Calculated properties

- In2Ca3O6 [Pbam], temperature: 300: self-consistent phonons (a learned potential corrected by r2SCAN, on DFT's structure as the potential relaxed it when warm) vibrational entropy at 300 K from SCPH with an r2SCAN-corrected machine-learning potential 231 J/(mol K), lowest temperature of dynamical stability from SCPH with an r2SCAN-corrected MLIP 0.0 K, σ^A (300 K, SCPH, r2SCAN-corrected MLIP, no zero-point motion) 0.20